{"formula": "MgCdZnTe₃", "sg": "P6₃mc, no. 186", "xc": "r2SCAN+rVV10", "formation enthalpy [eV per atom]": -0.67}
{"formula": "Mg7Cu2Ga2", "sg": "C2/m", "xc": "r2SCAN", "average volume per atom [Å³/atom]": 18.6}
{"formula": "TlPN₂", "sg": "Fd-3m, no. 227", "xc": "HSE06", "density [g/cm^3]": 8.373, "nearest-neighbor distance averaged over all atoms [Å]": 1.989, "lattice parameter along the a axis [Å]": 7.476, "average of the 20 shortest interatomic distances from the Tl site [Å]": 3.155}
{"formula": "ZrMoO₄", "sg": "I4₁/amd, no. 141", "xc": "r2SCAN+U", "m_net per magnetic atom (spins free to rotate) [μ_B]": 2.00}
{"formula": "Pd3Te8", "sg": "R-3", "case": "(02-21) surface", "xc": "r2SCAN+rVV10", "work function Φ [eV]": 4.83}
{"formula": "C₆H₂N₁₀O₁₀", "sg": "P2₁/c, no. 14", "xc": "r2SCAN+rVV10", "n-type DOS effective mass [m0]": 12, "effective density of states in the conduction band at room temperature [cm^-3]": 1e+21, "spacing of the two lowest CBs [eV]": 0.00, "hole effective mass mh* [m0]": 27, "hole DOS effective mass [m0]": 18, "valence-band effective DOS at room temperature [cm^-3]": 1.9e+21}
{"formula": "Ca3Cu2Ge2P4", "sg": "P-3m1", "xc": "r2SCAN+rVV10", "exfoliation energy per unit area [meV/Å^2]": 26.8, "energy per atom required to isolate a layer from the bulk [meV/atom]": 32, "exfoliation energy from a more stable stacking [meV/Å^2]": 52.3, "density of states D(EF) of the free-standing layer [per eV per atom]": 0.06, "energy overlap between the valence and conduction bands of a single layer [eV]": 0.06}
{"formula": "Pb(111) on MgSiN2(010) (β-NaFeO2 structure)", "xc": "r2SCAN+rVV10", "remark": "this method failed its lab check", "separation work [J m⁻²]": 0.54, "interfacial work of adhesion (bounded above by 2γ of the metal) [J m⁻²]": 0.54, "contact angle (CA) [degrees]": 81}